Q: What does DFT-LDA give for CuSc3O [Pm-3m]?
A: The unit-cell volume (5 atoms) is 76.20 Å³.

Q: What does PET-OMat-S+D3(BJ) (machine-learned potential) give for InP?
A: The unit cell volume is 204.5 Å³, the number of atoms in the cell is 8 and the volume per atom is 25.57 Å³.

Task: estimate the DFT-LDA result for rhombohedral Bi2Se3.
Answer: unit-cell volume (hexagonal axes, Z = 3) 408.7 Å³

Task: estimate the r²SCAN result for CoFe5 [P4/mmm].
Answer: unit cell volume 69.42 Å³ and number of atoms in the cell 6

Task: estimate the SG4 result for Ge2BiGaTe5 [Cm].
Answer: unit cell volume (18 atoms) 508.0 Å³

Task: estimate the r²SCAN result for Ti3Ge2N4 [P6_3/mmc].
Answer: volume of the unit cell 202.9 Å³, number of formula units Z 2 and volume per atom 11.27 Å³

Q: What does r²SCAN give for HgMg4S5 [R3m]?
A: The cell volume (hexagonal axes) is 700.2 Å³, the number of formula units Z is 3 and the volume per atom is 23.34 Å³.

Q: What does HISS give for CuAl2Co [P4/mmm] (remark: doubtful)?
A: The volume of the unit cell (4 atoms) is 49.44 Å³.